Computed values

Within r2SCAN+rVV10 with HSE06 band edges, a LaInO₃(001)/AlInAs₂(100) [zincblende (110)] heterostructure is found to have an E_v(LaInO₃) - E_v(AlInAs₂) of -2.55 eV and an E_c(LaInO₃) - E_c(AlInAs₂) of 0.401 eV.

Within r2SCAN+rVV10 with HSE06 band edges, a KYS₂(101̄4)/tetragonal BaTiO₃(110) heterostructure, fit 2 is found to have an E_v(KYS₂) - E_v(BaTiO₃) of 2.12 eV and an E_c(KYS₂) - E_c(BaTiO₃) of 2.09 eV.

Within r2SCAN+rVV10 with HSE06 band edges, a CaH₂(100)/Ge(111) heterostructure, fit 3 is found to have an E_v(CaH₂) - E_v(Ge) of -2.09 eV and an E_c(CaH₂) - E_c(Ge) of 1.37 eV.

Within r2SCAN+rVV10 with HSE06 band edges, a Li₃Sb(110)/Li₂S(110) heterostructure is found to have an E_v(Li₃Sb) - E_v(Li₂S) of 2.55 eV and an E_c(Li₃Sb) - E_c(Li₂S) of -0.751 eV.